First-principles data

Fe2SrBaC6 (#225) was studied in PBEsol+DMFT, where its Sommerfeld constant equals 40.84 mJ/(mol K²).